Calculated properties

compound, symmetry, theory, remark, result
PbTe2O7, P212121, r2SCAN+U, -, magnetic moment 0.00 μB/formula unit
Sc₂CoPt₃Si₄, P4̄m2, r2SCAN, -, net moment 0.00 μB/formula unit
Na₂FeIrO₆, P2₁/c, r2SCAN+U, -, total magnetic moment 3.0 μB per formula unit
MnP, Pnma, WC, other calculations of this phase find no net moment, net moment 1.29 μB/formula unit